orthorhombic Be4PoTe3 (Pmn21) | HSE06+D3 | calculated band gap E_g 2.54 eV
triclinic CuO14S2Tb2Te2 (P-1) | r²SCAN | root mean square displacement (RMSD) of O along the crystallographic a axis at 298 K 0.105 Å | square root of the b-axis mean-square displacement of O at 298 K 0.104 Å | square root of the c-axis mean-square displacement (MSD) of O at 298 K 0.104 Å
Nb3S4 (P63/m) | r²SCAN | a-axis plasma energy 0.86 eV | plasma frequency ω_p along c 2.7 eV
monoclinic Cl8Na2PbPu (P2/m) | r²SCAN+U | Cl 3p orbital occupancy per atom 5.4 | centroid of the occupied Cl 3p PDOS (E_VBM = 0) -2.23 eV
cubic Co4VZr (F-43m) | r²SCAN | plasma frequency ω_p 2.96 eV | √⟨v_F²⟩ 2.31 ×10⁵ m/s | ρ_0 × λ 14.5 ×10⁻¹⁶ Ω m² | spin polarization of the current -7 %
monoclinic Cl8Rb3Tl4 (C2/m) | r²SCAN+rVV10 | Tl–Cl nearest-neighbor distance 2.84 Å | Rb–Cl nearest-neighbor distance 3.21 Å
monoclinic strontium triarsenide (C2/m) | r²SCAN+rVV10 | shear modulus of elasticity 27.0 GPa | Young's modulus E 67.7 GPa | negative ratio of transverse to axial strain 0.25 | density ρ 5.19 g/cm^3 | B 45.3 GPa | universal elastic anisotropy (A_U) 1.2
cubic praseodymium arsenide (Fm-3m) | r²SCAN+rVV10 | Pr–As nearest-neighbor distance 3.03 Å
P63/mmc Ti(0001) on Pnma Ni2Si(001), fit 2 | r²SCAN+rVV10 | work of separation per unit area 4.85 J/m2 | smallest cross-interface atomic separation 2.32 Å | work function difference (Ti minus Ni2Si) -0.00582 eV
tetragonal LaRh2Zn4 (P42/mnm) | r²SCAN | electric field gradient (EFG) V_zz at zinc nuclei 5.84 ×10²¹ V/m² | asymmetry parameter η of the Zn EFG tensor 0.47 | abs(C_Q) for Zn 17.2 MHz | highest-frequency Zn NQR line 4.96 MHz
monoclinic Eu3GdO16P4 (Cm) | r²SCAN | total magnetic moment per atom 1.04 μ_B/atom
hexagonal KSe2Ta (P63/mmc) | r²SCAN+rVV10 | volume per atom 22.3 Å^3/atom
Be(0001)/rhombohedral oxyfluoride-structured YOF(0001) interface | r²SCAN+rVV10 with HSE06 band edges | n-type Schottky barrier 3.35 eV
monoclinic C7H6O4S3 (P21/c) | r²SCAN+rVV10 | S 3p orbital occupancy per atom 3.8 | centroid of the occupied S 3p PDOS (E_VBM = 0) -3.26 eV
CdSn3TeSSe2 (Amm2) | r²SCAN+rVV10+SOC | calculated band gap E_g 0.00 eV
cubic Mo5Ta3 (Im-3m), W replacing Mo (W_Mo) (next to 8 Mo), 1 out of 20 | HSE | D(E) averaged from about 0.4 eV below to about 0.4 eV above E_F 0.473 states/eV per atom
tetragonal Co2CuTi (P4/mmm), neutral Co-site vacancy (V_Co), vs. pure elements, 32 atoms/cell | r²SCAN (remark: doubtful) | defect formation enthalpy ΔH_f 1.60 eV
Li3MgZn6Al2 (R3m) | HSE | D(E) averaged from about 0.4 eV below to about 0.4 eV above E_F 0.215 states/eV per atom
Ga2MoO6 (P42/mnm) | r²SCAN | shear modulus of elasticity 104 GPa | Young's modulus E 269 GPa
monoclinic AlGaNi4 (C2/m) | r²SCAN | L* value 78 | color coordinate a* 2 | CIELAB yellow-blue coordinate b* 10 | CIELAB chroma 10
monoclinic Hf2IrPd (C2/m) | r²SCAN | optical absorption per unit volume of a small spherical particle in water between 400 and 700 nm 15 μm²/μm³ | optical absorption per unit volume of a small spherical particle in water between 700 and 1350 nm 5.8 μm²/μm³
orthorhombic La2O2S3Sn (Pnma) | r²SCAN | stiffness coefficient c11 143 GPa | stiffness coefficient c12 47.1 GPa | stiffness coefficient c13 30.8 GPa | stiffness coefficient c22 108 GPa | stiffness coefficient c23 44.0 GPa | stiffness coefficient c33 125 GPa
La2Hf2O7 glass, Si replacing Hf (Si_Hf) | HSE (remark: this method failed its lab check; a learned potential made the glass; the carrier often lies away from the defect) | site-to-site spread (1σ) of the (+1/0) transition level above the valence band maximum 0.10 eV | site-to-site spread (1σ) of the (0/-1) transition level above the valence band maximum 0.32 eV | site-to-site spread (1σ) of the (-1/-2) transition level above the valence band maximum 0.30 eV
Ca3HfPd4 (P4/mmm) | r²SCAN | stiffness coefficient c11 111 GPa | stiffness coefficient c12 68.3 GPa | stiffness coefficient c13 49.0 GPa | stiffness coefficient c33 117 GPa | stiffness coefficient c44 29.2 GPa | stiffness coefficient c66 34.2 GPa